Computed values

With r2SCAN+U, we obtain for VAlCa₂O₅ (Cm, No. 8) (600 K) a lattice thermal conductivity within one 100 nm grain (a) of 2.5 W/(m K), a lattice thermal conductivity within one 100 nm grain (b) of 1.9 W/(m K) and a lattice thermal conductivity within one 100 nm grain (c) of 2.5 W/(m K).
With r2SCAN+rVV10, we obtain for CaAgSb (P63mc) (at 300 K) a lattice thermal conductivity within one 100 nm grain (a) of 0.92 W/(m K), a lattice thermal conductivity within one 100 nm grain (b) of 0.92 W/(m K) and a lattice thermal conductivity within one 100 nm grain (c) of 1.3 W/(m K).
With r2SCAN+U, we obtain for MnBa₂O₄ (I4/mmm, No. 139) (600 K) a lattice thermal conductivity within one 100 nm grain (a) of 3.2 W/(m K), a lattice thermal conductivity within one 100 nm grain (b) of 3.2 W/(m K) and a lattice thermal conductivity within one 100 nm grain (c) of 1.2 W/(m K).
Calculations on HfCu₂Sr₂S₅ (C2/m, No. 12) (300 K) with r2SCAN yield a lattice thermal conductivity within one 100 nm grain (a) of 0.94 W/(m K), a lattice thermal conductivity within one 100 nm grain (b) of 2.5 W/(m K) and a lattice thermal conductivity within one 100 nm grain (c) of 0.81 W/(m K).
With r2SCAN+U, we obtain for V₄MgO₉ (P4/n, No. 85) (300 K) a lattice thermal conductivity within one 100 nm grain (a) of 2.0 W/(m K), a lattice thermal conductivity within one 100 nm grain (b) of 2.0 W/(m K) and a lattice thermal conductivity within one 100 nm grain (c) of 1.2 W/(m K).
Calculations on MnMgTeO₆ (P312, No. 149) (300 K) with r2SCAN+U yield a lattice thermal conductivity within one 100 nm grain (a) of 10 W/(m K), a lattice thermal conductivity within one 100 nm grain (b) of 10 W/(m K) and a lattice thermal conductivity within one 100 nm grain (c) of 4.5 W/(m K).
With r2SCAN, we obtain for Sc₄SbN₃ (P6₃/mmc, No. 194) (600 K) (remark: metallic, and in good metals electrons carry most of the heat; the lattice part leaves out scattering by electrons, so may be too high) a lattice thermal conductivity within one 100 nm grain (a) of 5.6 W/(m K), a lattice thermal conductivity within one 100 nm grain (b) of 5.6 W/(m K) and a lattice thermal conductivity within one 100 nm grain (c) of 1.3 W/(m K).
Calculations on Cr₄AlPdS₈ (I-4m2, No. 119) (300 K) with r2SCAN yield a lattice thermal conductivity within one 100 nm grain (a) of 4.7 W/(m K), a lattice thermal conductivity within one 100 nm grain (b) of 4.7 W/(m K) and a lattice thermal conductivity within one 100 nm grain (c) of 4.0 W/(m K).